Calculated properties

Within HSE06, SrAgScSe3 (space group C2/m, monoclinic) is found to have a computed E_gap of 1.18 eV.
Within r2SCAN+U, KMnF4 (space group P21/c, monoclinic) is found to have a computed E_gap of 2.04 eV.